DFT results

- O45.45Si36.36N18.18 glass, Cu interstitial, averaged over sites: DFT-HSE06 (remark: this method missed its lab check in oxides; a learned potential made the glass; HSE06 spreads holes too much in silica; only 3 of 6 sites gave a value; often inside a band) vertical (Franck–Condon) +1 → +2 transition level above the VBM -1.31 eV, unrelaxed charge transition level, energy below E_CBM, +1 → +2 in the +1 geometry 6.59 eV
- O60In40 glass, substitutional Mn on the In site, averaged over sites: DFT-HSE06 (remark: this method missed its lab check; a learned potential made the glass) vertical (Franck–Condon) +2 → +1 transition level above the VBM 1.90 eV, unrelaxed charge transition level, energy below E_CBM, +2 → +1 in the +2 geometry 0.22 eV, vertical (Franck–Condon) 0 → +1 transition level above the VBM 0.16 eV, unrelaxed charge transition level, energy below E_CBM, 0 → +1 in the 0 geometry 1.97 eV, vertical (Franck–Condon) -1 → 0 transition level above the VBM 1.21 eV, unrelaxed charge transition level, energy below E_CBM, -1 → 0 in the -1 geometry 0.91 eV
- amorphous HfO2, Cd on Hf's site, mean over sites: DFT-HSE06 (remark: this method missed its lab check; a learned potential made the glass) vertical (Franck–Condon) -1 → -2 transition level above the VBM 2.93 eV, unrelaxed charge transition level, energy below E_CBM, -1 → -2 in the -1 geometry 2.68 eV
- O60Al40 glass, substitutional Yb on the Al site, averaged over sites: DFT-HSE06 (remark: this method missed its lab check; a learned potential made the glass; often inside a band) vertical (Franck–Condon) 0 → -1 transition level above the VBM 6.05 eV, unrelaxed charge transition level, energy below E_CBM, 0 → -1 in the 0 geometry -0.59 eV
- amorphous SnO2, P on O's site, mean over sites: DFT-HSE06 (remark: this method missed its lab check; a learned potential made the glass; only 3 of 6 sites gave a value) vertical (Franck–Condon) -1 → 0 transition level above the VBM 1.44 eV, unrelaxed charge transition level, energy below E_CBM, -1 → 0 in the -1 geometry 0.85 eV
- O60Y40 glass, substitutional As on the Y site, averaged over sites: DFT-HSE06 (remark: this method missed its lab check; a learned potential made the glass; often inside a band) vertical (Franck–Condon) 0 → +1 transition level above the VBM -0.11 eV, unrelaxed charge transition level, energy below E_CBM, 0 → +1 in the 0 geometry 5.25 eV
- O66.67Hf16.67Si16.67 glass, F interstitial, averaged over sites: DFT-HSE06 (remark: this method missed its lab check; a learned potential made the glass; only 3 of 6 sites gave a value) vertical (Franck–Condon) 0 → -1 transition level above the VBM 2.81 eV, unrelaxed charge transition level, energy below E_CBM, 0 → -1 in the 0 geometry 3.17 eV
- Al50N50 glass, N vacancy, averaged over sites: DFT-HSE06 (remark: this method missed its lab check in oxides; a learned potential made the glass) vertical (Franck–Condon) +3 → +2 transition level above the VBM 2.46 eV, unrelaxed charge transition level, energy below E_CBM, +3 → +2 in the +3 geometry 1.10 eV, vertical (Franck–Condon) +2 → +1 transition level above the VBM 2.33 eV, unrelaxed charge transition level, energy below E_CBM, +2 → +1 in the +2 geometry 1.18 eV, vertical (Franck–Condon) 0 → +1 transition level above the VBM 1.96 eV, unrelaxed charge transition level, energy below E_CBM, 0 → +1 in the 0 geometry 1.56 eV